r2SCAN run on La3Pd3Zn8 [Immm] finished: cell volume V = 534.8 Å³, number of formula units Z = 2